Calculated properties

r²SCAN+rVV10 run on Ca2 I1 Os2 (space group P63/mmc, hexagonal) finished: charge-current spin polarization P_j (majority spin positive) = 0.0 %, rms Fermi velocity = 4.66 10⁵ m/s, minimum plasma frequency over all directions = 0.12 eV, ρ_0λ = 50.7 10⁻¹⁶ Ω m², ρλ figure of merit along the optimum axis = 33.9 10⁻¹⁶ Ω m², intraband plasma frequency maximised over crystal directions = 2.70 eV
GFN1-xTB (tight binding) run on tetragonal platinum monosulfide, (001) biaxial strain, ε = -2% (remark: doubtful: it relaxed to a cell whose proportions differ from the given one's by over 8%) finished: calculated electronic band gap = 0.0 eV; vs experimental value: unstrained PtS (P42/mmc): band gap = 0.64 eV (thermal gap)